crystal; symmetry; case; method; remark; result
double perovskite Sr2InTaO6; -; self-localized electron; r2SCAN; -; "trapping energy 0.45 eV; trap level below the conduction band edge 1.46 eV; energy cost of the lattice distortion 1.01 eV; hopping energy barrier E_hop 0.18 eV"
magnesium cyanamide (MgCN2); R-3m; hole trapped by its own lattice distortion; r2SCAN; -; "trapping energy 0.18 eV; level energy relative to the VBM (E − E_VBM) 1.34 eV; energy cost of the lattice distortion 1.16 eV; hopping energy barrier E_hop 0.06 eV"
Mg2BrCl3; R-3m; self-localized electron; r²SCAN+rVV10; no self-trapped carrier was found; trapping energy 0.00 eV
chalcopyrite GaAlN2; -; hole trapped by its own lattice distortion; r2SCAN; no self-trapped carrier was found; trapping energy 0.00 eV
MgZnO2; Pmc21; hole trapped by its own lattice distortion; r2SCAN; -; "trapping energy 0.13 eV; level energy relative to the VBM (E − E_VBM) 0.67 eV; energy cost of the lattice distortion 0.54 eV"
La3CuSiSe7; P63; self-trapped hole; r²SCAN+rVV10; -; "trapping energy 0.02 eV; level energy relative to the VBM (E − E_VBM) 0.37 eV; energy cost of the lattice distortion 0.35 eV"
Sr6SeS5; C2/m; self-localized electron; r²SCAN+rVV10; no self-trapped carrier was found; trapping energy 0.00 eV
orthorhombic zinc monoarsenide; -; self-localized electron; r2SCAN; no self-trapped carrier was found; trapping energy 0.00 eV